First-principles data

At the DFT-r2SCAN level, Ga2Al2N3Sb (#8) shows a heat of formation of -0.49 eV per atom. According to DFT-r2SCAN, L21 Ni2NbGa has a heat of formation of -0.36 eV per atom. According to DFT-r2SCAN, ScFe2Pd8 (#12) has a heat of formation of -0.38 eV per atom. At the DFT-r2SCAN level, YCuGa5 (P4/mmm) shows a heat of formation of -0.33 eV per atom. According to DFT-r2SCAN, KTlSe2 (I4/mcm) has a heat of formation of -0.81 eV per atom. According to r²SCAN+rVV10, TlCaBiCl6 (#163) has a heat of formation of -1.74 eV per atom. At the r²SCAN+rVV10 level, C17H13NO2 (#4) shows a heat of formation of -0.10 eV per atom. According to DFT-r2SCAN, L12 TiRh3 has a heat of formation of -0.67 eV per atom.